First-principles data

Q: What does DFT (r2SCAN) give for Ti4O3N (Pm-3m)?
A: The lowest plasma energy ħω_p over all polarisations is 6.51 eV, the intermediate-to-maximum principal plasma frequency ratio is 1, the fraction of incident solar radiation absorbed by a flat surface is 17 %, the visible light transmittance of a film 10 nm thick is 40 %, the quasi-static Q_LSPR (−ε1/ε2) at 633 nm is 1.93 and the R at 633 nm is 82 %.

Task: estimate the r²SCAN+rVV10 result for Li8In3 (R-3m).
Answer: lowest plasma energy ħω_p over all polarisations 5.90 eV, intermediate-to-maximum principal plasma frequency ratio 0.99, fraction of incident solar radiation absorbed by a flat surface 25 %, visible light transmittance of a film 10 nm thick 72 %, quasi-static Q_LSPR (−ε1/ε2) at 633 nm 3.33 and R at 633 nm 84 %

Task: estimate the DFT (r2SCAN) result for Ba7Bi8O24 (P-4m2).
Answer: lowest plasma energy ħω_p over all polarisations 3.52 eV, intermediate-to-maximum principal plasma frequency ratio 0.97, fraction of incident solar radiation absorbed by a flat surface 56 %, visible light transmittance of a film 10 nm thick 87 %, quasi-static Q_LSPR (−ε1/ε2) at 633 nm 0.00 and R at 633 nm 3 %

Q: What does DFT (r2SCAN) give for Ba15O14 (Fmmm)?
A: The lowest plasma energy ħω_p over all polarisations is 1.51 eV, the intermediate-to-maximum principal plasma frequency ratio is 0.59, the fraction of incident solar radiation absorbed by a flat surface is 84 %, the quasi-static Q_LSPR (−ε1/ε2) at 1550 nm is 1.93, the R at 1550 nm is 32 % and the reflectance difference between polarizations at 1550 nm is 81 points.

Q: What does DFT (r2SCAN) give for Cs3Pt3In5 (P-6m2)?
A: The lowest plasma energy ħω_p over all polarisations is 0.51 eV, the intermediate-to-maximum principal plasma frequency ratio is 1, the fraction of incident solar radiation absorbed by a flat surface is 57 %, the visible light transmittance of a film 10 nm thick is 44 %, the quasi-static Q_LSPR (−ε1/ε2) at 633 nm is 0.00 and the R at 633 nm is 44 %.

Task: estimate the DFT (r2SCAN) result for Cu5S2Cl3 (P3m1).
Answer: lowest plasma energy ħω_p over all polarisations 0.24 eV, intermediate-to-maximum principal plasma frequency ratio 1, fraction of incident solar radiation absorbed by a flat surface 64 %, visible light transmittance of a film 200 nm thick 20 %, quasi-static Q_LSPR (−ε1/ε2) at 555 nm 0.00 and R at 555 nm 6 %

Q: What does DFT (r2SCAN) give for orthorhombic perovskite calcium iridate?
A: The lowest plasma energy ħω_p over all polarisations is 1.68 eV, the intermediate-to-maximum principal plasma frequency ratio is 0.91, the fraction of incident solar radiation absorbed by a flat surface is 68 %, the visible light transmittance of a film 10 nm thick is 56 %, the quasi-static Q_LSPR (−ε1/ε2) at 633 nm is 0.00 and the R at 633 nm is 24 %.

Q: What does r²SCAN+rVV10 give for Bi2Hg4TaF12 (P1)?
A: The lowest plasma energy ħω_p over all polarisations is 0.00 eV, the intermediate-to-maximum principal plasma frequency ratio is 0.59, the fraction of incident solar radiation absorbed by a flat surface is 54 %, the visible light transmittance of a film 10 nm thick is 81 %, the quasi-static Q_LSPR (−ε1/ε2) at 633 nm is 0.82 and the R at 633 nm is 50 %.